Calculated properties

Within HISS, trigonal RuCu$_{2}$Al$_{3}$ (P-3m1) is found to have a volume of the conventional unit cell of 78.08 Å³ and a number of atoms in the cell of 6.

BaIr2Ge2 (I4/mmm) was studied in r2SCAN, where its volume of the conventional unit cell equals 213.5 Å³ and its number of atoms in the cell equals 10.

Within LDA, tetragonal WSi (P4/nmm) is found to have a volume of the conventional unit cell (4 atoms) of 54.71 Å³.

Within AM05, rhombohedral Zr$_{2}$AgAl$_{3}$ (R-3m) is found to have a volume of the conventional unit cell (hexagonal axes) of 315.3 Å³ and a number of formula units Z of 3.

zinc-blende HgSe (F-43m) was studied in r2SCAN, where its volume of the conventional unit cell (8 atoms) equals 236.4 Å³ and its volume per atom equals 29.55 Å³.

Within SevenNet-l3i5 (machine-learned potential), monoclinic Sc$_{2}$SeTe (C2/m) is found to have a volume of the conventional unit cell of 184.1 Å³, a number of formula units Z of 2 and a volume per atom of 23.02 Å³.

Ba6AlSbP (P-6) was studied in r2SCAN, where its volume of the conventional unit cell equals 362.8 Å³ and its number of formula units Z equals 1.

B27 TiSi was studied in r2SCAN, where its volume of the conventional unit cell (8 atoms) equals 118.1 Å³.

Within PBEsol, hexagonal ZnS (P6$_{3}$/mmc) is found to have a volume of the conventional unit cell of 64.12 Å³ and a number of atoms in the cell of 4.

Within MACE-MPA-0+D3(BJ) (machine-learned potential), tetragonal Ba$_{2}$ScNbO$_{6}$ (P4/mmm) is found to have a volume of the conventional unit cell of 143.0 Å³ and a number of atoms in the cell of 10.

Within MACE-MPA-0 (machine-learned potential), rhombohedral W$_{4}$Mo$_{3}$ (R3m) is found to have a volume of the conventional unit cell (hexagonal axes) of 333.6 Å³ and a number of formula units Z of 3.

Within PBEsol, tetragonal Fr$_{2}$MnI$_{4}$Cl$_{2}$ (I4/mmm) is found to have a volume of the conventional unit cell of 674.8 Å³ and a number of atoms in the cell of 18.

Within r2SCAN, monoclinic Sr$_{2}$Zr$_{3}$O$_{8}$ (C2/m) is found to have a volume of the conventional unit cell (Z = 2) of 400.3 Å³.

Within PET-OMat-S (machine-learned potential), Nb2SeS (P-6m2) is found to have a volume of the conventional unit cell of 67.38 Å³ and a number of atoms in the cell of 4.

Within r2SCAN, orthorhombic BaCuInSn$_{2}$ (Imm2) is found to have a volume of the conventional unit cell of 266.6 Å³ and a number of atoms in the cell of 10.

Within r2SCAN+U, Ba3YTi2O8 (P-1) is found to have a volume of the conventional unit cell (28 atoms) of 432.0 Å³.

rock-salt HfN was studied in SevenNet-l3i5 (machine-learned potential), where its volume of the conventional unit cell equals 93.40 Å³, its number of atoms in the cell equals 8 and its volume per atom equals 11.67 Å³.

Within LDA, trigonal MgZn$_{2}$S$_{3}$ (P3m1) is found to have a volume of the conventional unit cell of 117.2 Å³ and a number of formula units Z of 1.

Within r2SCAN+rVV10, tetragonal Sc$_{2}$O (I4$_{1}$/amd) is found to have a volume of the conventional unit cell (12 atoms) of 184.7 Å³.

Within MACE-MPA-0 (machine-learned potential), orthorhombic TaWN$_{2}$ (Pmm2) is found to have a volume of the conventional unit cell (4 atoms) of 41.27 Å³.

trigonal WSi$_{7}$C$_{8}$ (P3m1) was studied in PBEsol, where its volume of the conventional unit cell (Z = 1) equals 170.8 Å³.

In6GaAlN8 (P3m1) was studied in PET-OMat-S (machine-learned potential), where its volume of the conventional unit cell equals 235.4 Å³ and its number of formula units Z equals 1.

cubic Mn (Im-3m) was studied in PBE, where its volume of the conventional unit cell equals 21.55 Å³, its number of atoms in the cell equals 2 and its volume per atom equals 10.77 Å³.

Within LDA, rhombohedral Pb$_{3}$HgS$_{4}$ (R-3m) is found to have a volume of the conventional unit cell (hexagonal axes) of 573.5 Å³, a number of atoms in the cell of 24 and a volume per atom of 23.90 Å³.